[G0W0+BSE] SrNiF6 (space group R-3), on the lattice of CaNiF6: lowest bright exciton energy = 3.177 eV
[HSE06+BSE] Li2NiO2 (space group Immm): lowest bright exciton energy = 3.797 eV
[HSE06+BSE] SrB2PtO6 (space group No. 148): lowest bright exciton energy = 3.619 eV